Calculated properties

formula; space group; method; result
KNaSnS2; C2/m, No. 12; r2SCAN+rVV10; "mean Bader effective charge QB of K 0.79 e; mean Bader effective charge QB of Na 0.86 e; mean Bader effective charge QB of Sn 0.74 e; mean Bader effective charge QB of S -1.20 e"
YAgIn2; I4/mmm; r²SCAN; "mean Bader effective charge QB of Y 1.55 e; mean Bader effective charge QB of Ag -0.74 e; mean Bader effective charge QB of In -0.41 e"
HfTi2As; Cmcm, No. 63; r²SCAN; "mean Bader effective charge QB of Hf 0.71 e; mean Bader effective charge QB of Ti 0.65 e; mean Bader effective charge QB of As -2.01 e"
Sc3Hf2Al3; Immm, No. 71; r²SCAN; "mean Bader effective charge QB of Sc 1.31 e; mean Bader effective charge QB of Hf 0.04 e; mean Bader effective charge QB of Al -1.34 e"